First-principles data

MnNb2Si2 [P4/mbm] was studied in r2SCAN, where its density of states at the Fermi energy equals 0.38 per eV per atom.